According to DFT (r2SCAN), copper has a net moment of 0.00 μB per atom.

At the DFT (r2SCAN) level, AgAu3Zn2 (Cmmm) (remark: elastically unstable) shows a density of 14.1 g/cm³.

At the DFT (r2SCAN) level, Al2GeO5 (Cmcm) shows an electrons per atom (filled shells, Al 3p) of 0.7, a band centre from the valence band top (filled shells, Al 3p) of -3.54 eV, an electrons per atom (filled shells, Ge 4s) of 0.6, a band centre from the valence band top (filled shells, Ge 4s) of -7.54 eV, an electrons per atom (filled shells, Ge 4p) of 1.0 and a band centre from the valence band top (filled shells, Ge 4p) of -4.41 eV.

At the hybrid DFT (HSE06) level, C$_\text{Sb}$ in orthorhombic antimony selenide (Pnma) (site 4c at 0.36 0.25 0.96) shows a transition level above valence band (+1/0) of 1.00 eV, a transition level below conduction band (+1/0) of 0.44 eV, a transition level above valence band (0/-1) of 1.32 eV and a transition level below conduction band (0/-1) of 0.12 eV.

According to r2SCAN+rVV10, BaPtCl$_5$ (C2/c) has an energy above hull of 37 meV/atom, a cohesive energy of 3.79 eV/atom and a density of 4.91 g/cm³.

According to DFT (r2SCAN), NbPtSi (Pnma) has an energy of formation of -0.86 eV per atom.

According to DFT (PBEsol), WGeO$_4$ (Pnna) (-2% biaxial strain in the (001) plane) has a hole mass (harmonic mean over directions) of 2.679 m_e, an energy relative to the unstrained cell of 6.190 meV/atom and a mean in-plane stress, positive in tension of -3.671 GPa.

At the DFT (r2SCAN) level, MgCu2Zn6 (Immm) shows a quadrupole coupling size (Cu) of 2.48 MHz and a highest NQR line (Cu) of 1.26 MHz.

According to DFT (r2SCAN), W$_9$C (P1) has a density of 18.59 g/cm³, an energy above competing phases of 63 meV/atom, a cohesive energy of 7.91 eV/atom and a states at Fermi level of 0.33 per eV per atom.

At the AMSET without the carriers' screening of phonons (r2SCAN's bands fitted to HSE06's, with spin-orbit coupling) level, HgIn$_2$Te$_4$ (P$\bar{4}$2c) (temperature: 600, bands: hse06, carriers: holes, doping: 19) shows a Seebeck coefficient with 10¹⁹ holes per cm³ at 600 K by AMSET of 411 μV/K, a peak power factor with holes at 600 K by AMSET of 12.0 μW/(cm K²), a peak power factor with holes at 600 K by AMSET along the best axis of 13.1 μW/(cm K²), a ratio of the best axis's peak power factor with holes at 600 K by AMSET to the worst axis's at that doping of 1.4 and a peak figure of merit with holes at 600 K for an assumed lattice of 0.53.

At the DFT (r2SCAN) level, Mg8In3Bi2 (Cmmm) shows a reflectance (450 nm) of 65 %, a reflectance (550 nm) of 62 %, a reflectance (633 nm) of 59 % and a reflectance (650 nm) of 59 %.

At the r2SCAN+rVV10 level, molybdenum monocarbide (10$\bar{1}$0) on top of MgPSe$_3$ (0001), coincidence cell 2 (remark: this method failed a lab check: work of separation) shows a work of separation of 0.453 J/m².